Calculated properties

[r2SCAN+rVV10] Ge3As2P (C2/m): volume = 23.0 Å³ per atom
[r2SCAN] Cu2ZnSiSe4 (Pmn21), neutral Se vacancy, site 2a at 0 0.68 0.35, Se-rich: unrelaxed formation energy = 3.72 eV, change of net moment = 0.0 μB